First-principles data

BaMg2 [P63/mmc] was studied in r²SCAN, where its states at the Fermi level equals 0.82 per eV per atom.